* Fm-3m ThSe(100) on Pm-3m SrTiO3(100): r²SCAN+rVV10 with HSE06 band edges (remark: this method failed a lab check: a barrier's change between two metals on one substrate) Schottky barrier Φ_n 0.10 eV, Schottky barrier Φ_p 3.23 eV
* ScIr2 on 4H-SiC (0001): r²SCAN with HSE06 band edges (remark: this method failed its lab check) Schottky barrier Φ_n 1.46 eV, Schottky barrier Φ_p 1.68 eV
* Pt2Sn3 on 4H-SiC (000-1): r²SCAN with HSE06 band edges (remark: this method failed its lab check) Schottky barrier Φ_n 1.15 eV, Schottky barrier Φ_p 1.99 eV
* fluorite-type NiSi2 (110)/cubic MgS (100) Schottky contact: r²SCAN+rVV10 with HSE06 band edges (remark: this method failed a lab check: a barrier's change between two metals on one substrate) Schottky barrier Φ_n 1.94 eV, Schottky barrier Φ_p 1.89 eV
* GaN–Sr0.8Hf0.2O1.2 interface: r²SCAN with hybrid band edges (remark: a learned potential made the glass; this method failed a lab check: barrier for electrons) conduction band offset E_c(insulator) − E_c(semiconductor) 1.537 eV
* In in place of Si at the interface of NiSi2(111) on Si(111), type A, 1.95×10¹⁴ per cm²: r2SCAN (remark: an idealized interface; this method failed its lab check) Schottky barrier height for electrons 0.57 eV, Schottky barrier height to p-type material, φ_Bp 0.21 eV
* Ni2In3 on F-terminated diamond (111): r²SCAN with HSE06 band edges (remark: this method failed its lab check) Schottky barrier Φ_n 0.71 eV, Schottky barrier Φ_p 4.58 eV
* α-In2Se3 monolayer (tetrahedral In down) contacted by AuAl2 (111): r²SCAN+rVV10 with HSE06 band edges (remark: this method failed a lab check: a barrier's change between two contacts, against spectra) Schottky barrier Φ_n 0.152 eV, Schottky barrier Φ_p 1.39 eV
* Ni2Ga3 on 4H-SiC (0001): r²SCAN with HSE06 band edges (remark: this method failed its lab check) Schottky barrier Φ_n 1.24 eV, Schottky barrier Φ_p 1.90 eV
* Li on InAlP2 (110): r²SCAN with HSE06 band edges (remark: this method failed a lab check: a barrier's change between two contacts on one III–V crystal; this method failed a lab check: a barrier's change between two nitrides or other such compounds on Si or Ge) Schottky barrier Φ_n 0.10 eV, Schottky barrier Φ_p 2.13 eV
* bcc Cr (111)/hexagonal CdS (0001)A Schottky contact: r²SCAN+rVV10 with HSE06 band edges (remark: this method failed a lab check: a barrier's change between two metals on one substrate) Schottky barrier Φ_n -0.24 eV, Schottky barrier Φ_p 2.43 eV
* LaSi on BP (001): r²SCAN with HSE06 band edges (remark: this method failed a lab check: a barrier's change between two contacts on one III–V crystal; this method failed a lab check: a barrier's change between two nitrides or other such compounds on Si or Ge) Schottky barrier Φ_n 0.933 eV, Schottky barrier Φ_p 1.01 eV
* cubic Fe4N (100)/tetragonal LaCuOS (001) Schottky contact: r²SCAN+rVV10 with HSE06 band edges (remark: this method failed a lab check: a barrier's change between two metals on one substrate) Schottky barrier Φ_n 0.72 eV, Schottky barrier Φ_p 2.14 eV
* A15 Nb3Te (100)/orthorhombic GeSe (001) Schottky contact: r²SCAN+rVV10 with HSE06 band edges (remark: this method failed a lab check: a barrier's change between two metals on one substrate) Schottky barrier Φ_n 0.774 eV, Schottky barrier Φ_p 0.558 eV
* pyrite-type PdAs2 (111)/rhombohedral Al2O3 (0001) Schottky contact: r²SCAN+rVV10 with HSE06 band edges (remark: this method failed a lab check: a barrier's change between two metals on one substrate) Schottky barrier Φ_n 4.78 eV, Schottky barrier Φ_p 3.42 eV
* I4/m Ti5Te4(110) on Fm-3m NaH(100): r²SCAN+rVV10 with HSE06 band edges (remark: this method failed a lab check: a barrier's change between two metals on one substrate) Schottky barrier Φ_n 2.33 eV, Schottky barrier Φ_p 2.57 eV
* Pt2Sn3 on Si (100): r²SCAN with HSE06 band edges (remark: this method failed its lab check) Schottky barrier Φ_n 0.75 eV, Schottky barrier Φ_p 0.37 eV
* GaN–Er0.9Si0.1O1.13N0.28 interface: r²SCAN with hybrid band edges (remark: a learned potential made the glass; this method failed a lab check: barrier for electrons; 4f levels left out) conduction band offset E_c(insulator) − E_c(semiconductor) 1.724 eV
* V2AlC on Ga2AsSb (001): r²SCAN with HSE06 band edges (remark: this method failed its lab check) Schottky barrier Φ_n -0.04 eV, Schottky barrier Φ_p 0.45 eV
* MoSe2 monolayer contacted by Ni (111): r²SCAN+rVV10 with HSE06 band edges (remark: this method failed a lab check: a barrier's change between two contacts, against spectra) Schottky barrier Φ_n 0.796 eV, Schottky barrier Φ_p 1.01 eV
* TiSi on BAs (110): r²SCAN with HSE06 band edges (remark: this method failed a lab check: a barrier's change between two contacts on one III–V crystal; this method failed a lab check: a barrier's change between two nitrides or other such compounds on Si or Ge) Schottky barrier Φ_n 1.21 eV, Schottky barrier Φ_p 0.55 eV
* monolayer ZrS2 on RuO2(110): r²SCAN+rVV10 with HSE06 band edges (remark: this method failed a lab check: a barrier's change between two contacts, against spectra) Schottky barrier Φ_n 0.541 eV, Schottky barrier Φ_p 1.44 eV
* WSSe monolayer (Se side down) contacted by NiTe2: r²SCAN+rVV10 with HSE06 band edges (remark: this method failed a lab check: a barrier's change between two contacts, against spectra) Schottky barrier Φ_n 1.23 eV, Schottky barrier Φ_p 0.702 eV
* orthorhombic CrB (111)/tetragonal CuAlS2 (101) Schottky contact: r²SCAN+rVV10 with HSE06 band edges (remark: this method failed a lab check: a barrier's change between two metals on one substrate) Schottky barrier Φ_n 1.70 eV, Schottky barrier Φ_p 1.43 eV